Bi2 In2 Pd3 (R-3m, no. 166) by r²SCAN+rVV10 -> reflectance at 450 nm 47 %, reflectance at 550 nm 54 %, reflectance at 633 nm 56 %, reflectance at 650 nm 56 %
Ca1 Ga4 La1 Rh2 (Amm2, no. 38) by r2SCAN -> reflectance at 450 nm 47 %, reflectance at 550 nm 49 %, reflectance at 633 nm 53 %, reflectance at 650 nm 55 %
Ag1 Ca2 Pt2 (C2/c, no. 15) by r2SCAN -> reflectance at 450 nm 45 %, reflectance at 550 nm 45 %, reflectance at 633 nm 45 %, reflectance at 650 nm 45 %
Au2 Y1 (Cmcm, no. 63) by r2SCAN -> reflectance at 450 nm 43 %, reflectance at 550 nm 62 %, reflectance at 633 nm 70 %, reflectance at 650 nm 71 %
Ba1 In1 Ru1 Zn2 (P4/mmm, no. 123) by r2SCAN -> reflectance at 450 nm 30 %, reflectance at 550 nm 37 %, reflectance at 633 nm 38 %, reflectance at 650 nm 37 %
In2 Ni3 Te2 (R-3m, no. 166) by r2SCAN -> reflectance at 450 nm 53 %, reflectance at 550 nm 48 %, reflectance at 633 nm 47 %, reflectance at 650 nm 47 %
Sc2RuSn2 (C2/m) by r2SCAN -> reflectance at 450 nm 45 %, reflectance at 550 nm 51 %, reflectance at 633 nm 53 %, reflectance at 650 nm 53 %
Ba1 Ga2 Sb2 (R-3m, no. 166) by r²SCAN+rVV10 -> reflectance at 450 nm 45 %, reflectance at 550 nm 45 %, reflectance at 633 nm 46 %, reflectance at 650 nm 46 %
Si2 Y3 Zn3 (Cmcm, no. 63) by r2SCAN -> reflectance at 450 nm 41 %, reflectance at 550 nm 49 %, reflectance at 633 nm 52 %, reflectance at 650 nm 51 %
As1 Cu2 La2 O2 S1 (P4mm, no. 99) by r2SCAN -> reflectance at 450 nm 22 %, reflectance at 550 nm 22 %, reflectance at 633 nm 17 %, reflectance at 650 nm 16 %
Ra5Al5Pb (P-6m2) by r2SCAN -> reflectance at 450 nm 53 %, reflectance at 550 nm 55 %, reflectance at 633 nm 55 %, reflectance at 650 nm 55 %
BaAu2 (I41/amd) by r2SCAN -> reflectance at 450 nm 48 %, reflectance at 550 nm 52 %, reflectance at 633 nm 48 %, reflectance at 650 nm 47 %
ordered W0.25Mo0.75Te0.5Se0.5S (P3m1, no. 156) by r²SCAN+rVV10 -> reflectance at 450 nm 44 %, reflectance at 550 nm 42 %, reflectance at 633 nm 40 %, reflectance at 650 nm 40 %
LaPd2Cu (R-3m) by r2SCAN -> reflectance at 450 nm 46 %, reflectance at 550 nm 52 %, reflectance at 633 nm 54 %, reflectance at 650 nm 53 %
BaSrPt10 (Pmmm) by r2SCAN -> reflectance at 450 nm 62 %, reflectance at 550 nm 64 %, reflectance at 633 nm 62 %, reflectance at 650 nm 62 %
SrPdZn2 (R-3m) by r2SCAN -> reflectance at 450 nm 48 %, reflectance at 550 nm 63 %, reflectance at 633 nm 70 %, reflectance at 650 nm 71 %
Ga1 Mg6 Sn1 (Amm2, no. 38) by r2SCAN -> reflectance at 450 nm 84 %, reflectance at 550 nm 83 %, reflectance at 633 nm 84 %, reflectance at 650 nm 84 %
Co1 Ga1 Rh1 Ti1 (F-43m, no. 216) by r2SCAN -> reflectance at 450 nm 52 %, reflectance at 550 nm 51 %, reflectance at 633 nm 47 %, reflectance at 650 nm 46 %
Al1 Ni3 Ta2 (P6_3/mmc, no. 194) by r2SCAN -> reflectance at 450 nm 59 %, reflectance at 550 nm 59 %, reflectance at 633 nm 56 %, reflectance at 650 nm 56 %
Nb2Ga5 (P4/mbm) by r2SCAN -> reflectance at 450 nm 51 %, reflectance at 550 nm 53 %, reflectance at 633 nm 56 %, reflectance at 650 nm 56 %
HfZrMoZn (P4mm) by r2SCAN -> reflectance at 450 nm 48 %, reflectance at 550 nm 45 %, reflectance at 633 nm 48 %, reflectance at 650 nm 48 %
bilayer manganite Sr2LaMn2O7 by r²SCAN+U -> reflectance at 450 nm 12 %, reflectance at 550 nm 13 %, reflectance at 633 nm 14 %, reflectance at 650 nm 14 %
Ag5 Mg6 Zn1 (P2/m, no. 10) by r2SCAN -> reflectance at 450 nm 84 %, reflectance at 550 nm 83 %, reflectance at 633 nm 77 %, reflectance at 650 nm 76 %
Ge2 La1 Ni1 (Cmmm, no. 65) by r2SCAN -> reflectance at 450 nm 41 %, reflectance at 550 nm 51 %, reflectance at 633 nm 54 %, reflectance at 650 nm 54 %
Au1 Cu1 Mg3 Pd1 Y3 (P-6, no. 174) by r2SCAN -> reflectance at 450 nm 51 %, reflectance at 550 nm 64 %, reflectance at 633 nm 65 %, reflectance at 650 nm 65 %
Rh2 Y1 Zn10 (Fmmm, no. 69) by r2SCAN -> reflectance at 450 nm 56 %, reflectance at 550 nm 62 %, reflectance at 633 nm 65 %, reflectance at 650 nm 66 %
Au1 Ga2 Mn1 Rh4 (P4/mmm, no. 123) by r2SCAN -> reflectance at 450 nm 52 %, reflectance at 550 nm 53 %, reflectance at 633 nm 53 %, reflectance at 650 nm 53 %
B1 V2 (I4/mcm, no. 140) by r2SCAN -> reflectance at 450 nm 56 %, reflectance at 550 nm 57 %, reflectance at 633 nm 59 %, reflectance at 650 nm 59 %
Al5 Ba5 P1 (P-6m2, no. 187) by r2SCAN -> reflectance at 450 nm 47 %, reflectance at 550 nm 47 %, reflectance at 633 nm 50 %, reflectance at 650 nm 50 %
As3 La8 S1 Te4 (R-3m, no. 166) by r²SCAN+rVV10 -> reflectance at 450 nm 26 %, reflectance at 550 nm 24 %, reflectance at 633 nm 16 %, reflectance at 650 nm 14 %
Al4 Pd1 Si1 (R-3m, no. 166) by r2SCAN -> reflectance at 450 nm 62 %, reflectance at 550 nm 53 %, reflectance at 633 nm 54 %, reflectance at 650 nm 54 %
La2RhGa3 (Fmmm) by r2SCAN -> reflectance at 450 nm 47 %, reflectance at 550 nm 42 %, reflectance at 633 nm 48 %, reflectance at 650 nm 51 %